First-principles data

formula	symmetry	system	functional	remark	result
Co4Pd (10-11)	No. 166	8.8 Å film	optB88-vdW	-	density of states within about 0.2 eV of the Fermi level 1.116 states/eV per atom; spin polarisation near the Fermi level -70.97 %; largest spin moment on one atom 1.953 μB
Sc2Ni2Si	No. 71	-2.25% biaxial strain in the (001) plane, other dimensions held	HSE06 hybrid DFT	-	density of states within about 0.2 eV of the Fermi level 0.473 states/eV per atom; energy relative to the unstrained cell 17.55 meV/atom; mean in-plane stress, positive in tension -8.608 GPa
Ni3Sn-type Ni3In (10-10)	-	4.6 Å film	r2SCAN meta-GGA	-	density of states within about 0.2 eV of the Fermi level 0.718 states/eV per atom; spin polarisation near the Fermi level -44.62 %; largest spin moment on one atom 0.725 μB
CaScSe2	P4/nmm	(100) surface, 7.9 Å film	vdW-DF-cx	-	density of states within about 0.2 eV of the Fermi level 0.425 states/eV per atom
NiCo3Si4	No. 146	-	DFT-LDA	-	density of states within about 0.2 eV of the Fermi level 0.390 states/eV per atom
Co2AsTe2	-	free-standing 2D crystal, two layers, turned 180°, Te over Co	OFR2	-	density of states within about 0.2 eV of the Fermi level 0.547 states/eV per atom
GdFe2Si2	I4/mmm	on the lattice of LaFe2Si2	PBEsol+SOC	-	density of states within about 0.2 eV of the Fermi level 0.954 states/eV per atom; largest spin moment on one atom 6.771 μB; largest orbital moment on one atom, in size 0.028 μB
Au4SnIn	No. 65	-	HSE06 hybrid DFT	-	density of states within about 0.2 eV of the Fermi level 0.274 states/eV per atom
Ti2NiAu (110)	No. 99	6.7 Å film	BEEF-vdW	-	density of states within about 0.2 eV of the Fermi level 0.871 states/eV per atom
MgLaNi2Ga2	No. 164	+0.8% biaxial strain in the (0001) plane	r2SCAN meta-GGA	-	density of states within about 0.2 eV of the Fermi level 0.563 states/eV per atom; energy relative to the unstrained cell 1.247 meV/atom; mean in-plane stress, positive in tension 1.609 GPa
TaPd5	No. 65	+1.6% biaxial strain in the (010) plane	GAM	-	density of states within about 0.2 eV of the Fermi level 0.572 states/eV per atom; energy relative to the unstrained cell 4.812 meV/atom; mean in-plane stress, positive in tension 2.953 GPa
Mg2AuAg (110)	No. 225	9.2 Å film	r2SCAN meta-GGA	-	density of states within about 0.2 eV of the Fermi level 0.348 states/eV per atom
ordered Mg0.25Cd0.25Zn0.5	No. 139	on the lattice of MgAuZn2	SCAN	-	density of states within about 0.2 eV of the Fermi level 0.261 states/eV per atom; mean Fermi velocity 12.08 10⁵ m/s
WCo5	No. 189	-	HISS	doubtful: the cell isn't fully relaxed	density of states within about 0.2 eV of the Fermi level 0.407 states/eV per atom; spin polarisation near the Fermi level -39.87 %; largest spin moment on one atom 2.076 μB
Ta3Cr	No. 123	on the lattice of Ta3W	r2SCAN meta-GGA	doubtful: the cells may be in different spin or electronic states, so their differences needn't come from the stated change	density of states within about 0.2 eV of the Fermi level 1.087 states/eV per atom; mean Fermi velocity 4.175 10⁵ m/s
PdNi3B2	Fmm2	+2% uniaxial strain along [100], other dimensions held	DFT (PBEsol)	-	density of states within about 0.2 eV of the Fermi level 0.567 states/eV per atom; energy relative to the unstrained cell 3.911 meV/atom; uniaxial stress, positive in tension 6.815 GPa
Nb8In	No. 69	-	optB86b-vdW	-	density of states within about 0.2 eV of the Fermi level 1.005 states/eV per atom
Zr2Ru3PdSi3	Amm2	-	DFT (PBEsol)	-	density of states within about 0.2 eV of the Fermi level 0.674 states/eV per atom
GeSi6C	No. 160	+1.6% uniaxial strain along [1-100]	BEEF-vdW	-	density of states within about 0.2 eV of the Fermi level 0.042 states/eV per atom; energy relative to the unstrained cell 2.213 meV/atom; uniaxial stress, positive in tension 2.436 GPa
CaCu2Ag2	No. 139	-	r2SCAN meta-GGA	-	density of states within about 0.2 eV of the Fermi level 0.364 states/eV per atom; Drude plasma energy (mean over directions) 5.638 eV; Drude plasma energy (in the basal plane) 5.546 eV; Drude plasma energy (along c) 5.818 eV; resistivity times mean free path, ρλ (mean over directions) 13.24 10⁻¹⁶ Ω m²; resistivity times mean free path, ρλ (in the basal plane) 14.06 10⁻¹⁶ Ω m²
Cu2PbTe3	Imm2	on the lattice of Cu2SnTe3	r2SCAN meta-GGA	-	density of states within about 0.2 eV of the Fermi level 0.468 states/eV per atom
Hf4N3	No. 12	-	DFT-LDA	-	density of states within about 0.2 eV of the Fermi level 0.356 states/eV per atom
Mn5Ir4	No. 139	-	DFT (PBEsol)	not the ground state; doubtful	density of states within about 0.2 eV of the Fermi level 0.853 states/eV per atom; spin polarisation near the Fermi level 15.47 %; largest spin moment on one atom 2.443 μB
CuSnBi	R-3m	at 6 GPa	r2SCAN+SOC	doubtful	density of states within about 0.2 eV of the Fermi level 0.405 states/eV per atom